Calculated properties

According to DFT-r2SCAN, BaAu2In2 (space group I4/mmm) has an absorption cross section per unit volume of a small sphere in water from 400 to 700 nm of 24 μm²/μm³ and an absorption cross section per unit volume of a small sphere in water from 700 to 1350 nm of 5.0 μm²/μm³. According to DFT-r2SCAN, PbSnP2O8 (space group P2_1/c) has a maximum polar-mode LO frequency ωLO of 1198 1/cm. At the r2SCAN+rVV10 level, Cs3Ge2Br9 (space group P3m1) shows a theoretical electronic band gap of 0.79 eV. According to r2SCAN+U, Ni2LiO4 (space group Imma) has a distance to the convex hull of 0.0 meV/atom and a density ρ of 4.84 g/cm3.